Compound  Space group  Functional  Result
Co2Pt3Ni2  I4mm, no. 107  EAM (force field)  volume of the unit cell (Z = 2) 175.5 Å³
GaBr (gallium monobromide)  Fm-3m, no. 225  r2SCAN+rVV10  unit cell volume (Z = 4) 237.9 Å³; volume per atom 29.74 Å³